Formula  Space group  Case  experiment  Functional  Remark  Calculated widest gap near the Fermi level [eV]  Calculated gap between filled and empty levels [eV]
MgCsI$_{3}$  P6$_{3}$/mmc  Br$_\text{I}$, on 1 of 18 sublattice sites  undoped MgCsI3 (CsNiCl3 type, P63/mmc): band gap = 4.8 eV (approximate value)  DFT (r2SCAN)  -  3.777  3.777
PbSnSSe  P2/m  neutral Se vacancy, 32-atom cell  -  DFT (r2SCAN)  -  0.210  0.210
MoN$_{2}$  P$\bar{6}$m2  -  -  hybrid DFT (HSE06)  -  1.260  1.260
NbLa$_{2}$NaO$_{6}$  R3  Nb$_\text{La}^{0}$ (site 2 of 2), calculated in a cell of 30 atoms  -  optB88-vdW  -  1.988  0.776
Al$_{5}$Ga$_{2}$InAs$_{8}$  Cm  B$_\text{Al}$ (site 1 of 5), on 1 of 10 sublattice sites  -  r2SCAN+D3(BJ)-ATM  -  1.044  1.044
Cd7ZnTe8  P3m1  Cl substituting for Te (site 3 of 8), 1 in 24  -  DFT (LDA)  -  0.329  0.000
MgCaGe  Pnma  P$_\text{Ge}$, on 1 of 8 sublattice sites  -  hybrid DFT (HSE06)  -  0.323  0.000
In$_{3}$Np  Pm$\bar{3}$m  -  -  HSE06+SOC  doubtful  0.987  0.432